Al2 Fe3 Ti1 in P4/mmm, tetragonal, -3.6% biaxial strain in the (001) plane / PBEsol+DMFT / electronic heat capacity coefficient γ: 30.666 mJ/(mol K²)
Co1 Ni2 in P3̄m1, trigonal, (0001)-oriented surface, 6.0 Å film / PBEsol+DMFT / electronic heat capacity coefficient γ: 94.65 mJ/(mol K²)
Ir2Co in C2/m, (100) surface, 14.0 Å film / PBEsol+DMFT / electronic heat capacity coefficient γ: 22.977 mJ/(mol K²)
Ga1 Ti1 Zr4 in P4/mmm, tetragonal / PBEsol+DMFT / electronic heat capacity coefficient γ: 18.108 mJ/(mol K²)
HfTiZnN in Cmcm / PBEsol+DMFT / electronic heat capacity coefficient γ: 5.044 mJ/(mol K²)
Fe1 Ir3 in Cmcm, orthorhombic / PBEsol+DMFT / electronic heat capacity coefficient γ: 17.532 mJ/(mol K²)
Fe₂AlB₂ MAB phase, +1.8% shear strain between [100] and [001] / PBEsol+DMFT / electronic heat capacity coefficient γ: 26.230 mJ/(mol K²)
Ga1 Li1 Pt1 Ti1 in P4/nmm, tetragonal / PBEsol+DMFT / electronic heat capacity coefficient γ: 3.832 mJ/(mol K²)
In3 Mg3 Ni1 Rh2 in P6̄2m, hexagonal / PBEsol+DMFT / electronic heat capacity coefficient γ: 10.836 mJ/(mol K²)
Br1 Ni1 Te1 in R3m, rhombohedral, on the lattice of RhTeBr / PBEsol+DMFT / electronic heat capacity coefficient γ: 7.827 mJ/(mol K²)
Al4 La1 Nb2 in I4/mmm, tetragonal / PBEsol+DMFT / electronic heat capacity coefficient γ: 14.791 mJ/(mol K²)
Hf1 In1 Pd2 in P4/mmm, tetragonal, -0.8% biaxial strain in the (001) plane / PBEsol+DMFT / electronic heat capacity coefficient γ: 4.984 mJ/(mol K²)
Ta2NbN3 in P-62c / PBEsol+DMFT / electronic heat capacity coefficient γ: 1.356 mJ/(mol K²)
Ge3 Hf3 Ti2 Zr1 in Amm2, orthorhombic / PBEsol+DMFT / electronic heat capacity coefficient γ: 10.710 mJ/(mol K²)
NiAuIn in Imma / PBEsol+DMFT / electronic heat capacity coefficient γ: 3.594 mJ/(mol K²)
Co2 Cs1 P2 in I4/mmm, tetragonal, (100)-oriented surface, 12.7 Å film / PBEsol+DMFT / electronic heat capacity coefficient γ: 16.095 mJ/(mol K²)